Simulation summary

With r2SCAN, we obtain for Ni$_{4}$AuIn$_{3}$ in P4/mmm a conventional cell volume of 117.6 Å³ and a number of formula units Z of 1.

With PET-OMat-S (machine-learned potential), we obtain for TiNiSi$_{2}$ in P4/mmm a unit cell volume (4 atoms) of 51.28 Å³.

With HSE06+D3, we obtain for (N3S4)(NO3) in P21/c a unit cell volume of 707.1 Å³ and a number of formula units Z of 4.

With PET-MAD-S 1.6 (machine-learned potential), we obtain for InGa$_{4}$AlN$_{6}$ in Pmm2 a cell volume V of 142.0 Å³ and a number of formula units Z of 1.